Calculated properties

At the vdW-DF-C09 level, ordered Rb0.5Li0.5HBrCl [P1, no. 1] (remark: doubtful: it includes the strain energy of another functional's geometry) shows an energy relative to the C2 ordering with 67% unlike pairs of 5.170 meV/atom.